{"formula": "Nb-Ni compound NbNi2", "sg": "P6_3/mmc", "xc": "SevenNet-0 (machine-learned potential)", "cell volume [Å³]": 156.6, "number of formula units Z": 4}
{"formula": "nickel silicide NiSi", "sg": "C2/m", "xc": "CHGNet 0.3.0 (machine-learned potential)", "cell volume [Å³]": 102.5, "number of formula units Z": 4}
{"formula": "Co-Cu-Fe-Ni compound Co6Cu2FeNi", "sg": "Amm2", "xc": "EAM (force field)", "cell volume (20 atoms) [Å³]": 226.5, "volume per atom [Å³]": 11.33}
{"formula": "monoclinic InSe", "xc": "PBE+D3(BJ)", "cell volume [Å³]": 205.9, "number of formula units Z": 4}
{"formula": "HfGeS3", "sg": "P2_1/m", "xc": "r²SCAN+rVV10", "cell volume [Å³]": 223.1, "number of formula units Z": 2}
{"formula": "PbBrF", "sg": "P4/nmm", "xc": "revPBE+D3", "cell volume (6 atoms) [Å³]": 134.1}
{"formula": "silver germanide Ag5Ge", "sg": "R32", "xc": "DFT-HSE06", "cell volume (hexagonal axes) [Å³]": 317.1, "number of atoms in the cell": 18}
{"formula": "SrMg2PtZn", "sg": "I4mm", "xc": "PET-OMat-S (machine-learned potential)", "cell volume (Z = 2) [Å³]": 232.7}